We ran r2SCAN+rVV10 on As2Te3O11 (space group P-1) (at 300 K) and found that its 50% quantile of the κL-weighted phonon frequency distribution is 41 cm^-1 and its 90% quantile of the κL-weighted phonon frequency distribution is 129 cm^-1.